Computed values

PBEsol predicts that tetragonal NbPt$_{2}$Ni [I-4m2] has a volume of the conventional unit cell of 114.7 Å³ and a number of atoms in the cell of 8. r²SCAN+D4 gives trigonal In$_{4}$Ga$_{2}$Te$_{3}$Se$_{3}$ [P3m1] a volume of the conventional unit cell of 373.3 Å³ and a number of formula units Z of 1. PET-OMat-S (machine-learned potential) predicts that MoSi2-type Au$_{2}$Al [I4/mmm] has a volume of the conventional unit cell of 100.4 Å³ and a number of formula units Z of 2. WC gives L10 PdHg a volume of the conventional unit cell (2 atoms) of 34.31 Å³. PBEsol predicts that orthorhombic Al$_{2}$STe$_{2}$ [Imm2] (remark: doubtful: two programs disagree under PBEsol) has a volume of the conventional unit cell (10 atoms) of 284.5 Å³. PBE gives cristobalite-like GeSe2 [I-42d] a volume of the conventional unit cell (Z = 4) of 353.1 Å³ and a volume per atom of 29.43 Å³. PET-OMat-S (machine-learned potential) predicts that IrBi2 [P21/c] has a volume of the conventional unit cell of 309.2 Å³ and a number of atoms in the cell of 12. r2SCAN predicts that monoclinic Gd$_{2}$Ir$_{11}$B$_{7}$ [Pm] has a volume of the conventional unit cell of 256.2 Å³, a number of atoms in the cell of 20 and a volume per atom of 12.81 Å³. PBEsol gives cubic VMnCo$_{2}$ [Fm-3m] a volume of the conventional unit cell (Z = 4) of 181.9 Å³. RPBE gives trigonal Zn$_{2}$SSe [P3m1] a volume of the conventional unit cell of 90.97 Å³ and a number of formula units Z of 1. r²SCAN+rVV10 gives rhombohedral Sr$_{2}$PCl [R-3m] a volume of the conventional unit cell (hexagonal axes, 12 atoms) of 354.1 Å³. PBEsol predicts that orthorhombic BeSiN$_{2}$ (beryllium silicon nitride) [Pca2$_{1}$] has a volume of the conventional unit cell (16 atoms) of 137.1 Å³. r2SCAN predicts that KCmS4 [P4/nbm] has a volume of the conventional unit cell of 287.5 Å³ and a number of atoms in the cell of 12. r2SCAN predicts that orthorhombic Ru$_{3}$AlGe$_{2}$ [Cmmm] has a volume of the conventional unit cell (12 atoms) of 160.9 Å³. PBEsol gives hexagonal KLiS [P-6m2] a volume of the conventional unit cell (3 atoms) of 67.37 Å³ and a volume per atom of 22.46 Å³. LDA gives rhombohedral GeBi$_{2}$Te$_{4}$ [R3m] a volume of the conventional unit cell (hexagonal axes) of 651.4 Å³, a number of formula units Z of 3 and a volume per atom of 31.02 Å³. PET-OMAD-S (machine-learned potential) predicts that tetragonal TaVS$_{5}$ [I4mm] has a volume of the conventional unit cell (14 atoms) of 430.5 Å³. rVV10 gives tetragonal Cu$_{2}$RhCo$_{4}$Ni [P4/mmm] a volume of the conventional unit cell of 95.10 Å³ and a number of formula units Z of 1. PBE gives tetragonal Si$_{2}$GeC [P-4m2] a volume of the conventional unit cell (Z = 1) of 61.10 Å³. r2SCAN gives rhombohedral Be$_{2}$GaC [R-3m] a volume of the conventional unit cell (hexagonal axes, 24 atoms) of 259.4 Å³. PET-MAD-S 1.6 (machine-learned potential) predicts that tetragonal SrPt$_{2}$Sb$_{2}$ [P4/nmm] has a volume of the conventional unit cell (Z = 2) of 233.6 Å³ and a volume per atom of 23.36 Å³. SevenNet-l3i5 (machine-learned potential) predicts that Co4AuSn5 [P4/mmm] has a volume of the conventional unit cell (10 atoms) of 170.4 Å³ and a volume per atom of 17.04 Å³. r²SCAN+rVV10 gives hexagonal Ba$_{3}$PN [P6$_{3}$/mmc] a volume of the conventional unit cell of 289.0 Å³, a number of formula units Z of 2 and a volume per atom of 28.90 Å³. r2SCAN predicts that tetragonal Sc$_{2}$GaAlN$_{4}$ [I-4] has a volume of the conventional unit cell of 202.3 Å³ and a number of atoms in the cell of 16. rev-vdW-DF2 gives monoclinic Pt$_{5}$PdS$_{12}$ [C2/m] a volume of the conventional unit cell (Z = 2) of 687.4 Å³. PBE gives tetragonal TaNbO$_{5}$ [I4mm] a volume of the conventional unit cell of 268.7 Å³ and a number of formula units Z of 2. PBEsol predicts that PtPb3P2 [P1] has a volume of the conventional unit cell (Z = 2) of 298.9 Å³. PBE gives orthorhombic ordered Ge$_{0.5}$Si$_{0.5}$O$_{2}$ [C222$_{1}$] a volume of the conventional unit cell (24 atoms) of 365.3 Å³. HISS gives orthorhombic TiNb$_{2}$ [Cmcm] a volume of the conventional unit cell (Z = 4) of 210.8 Å³ and a volume per atom of 17.57 Å³. PET-MAD-S 1.6 (machine-learned potential) predicts that orthorhombic lithium aluminum selenide [Fdd2] has a volume of the conventional unit cell (32 atoms) of 743.4 Å³. r2SCAN predicts that orthorhombic Zr$_{8}$FeIr$_{3}$ [C222] has a volume of the conventional unit cell of 482.2 Å³ and a number of formula units Z of 2. mBEEF gives orthorhombic KNaMgZnP$_{2}$ [Pmm2] a volume of the conventional unit cell of 133.7 Å³, a number of atoms in the cell of 6 and a volume per atom of 22.29 Å³.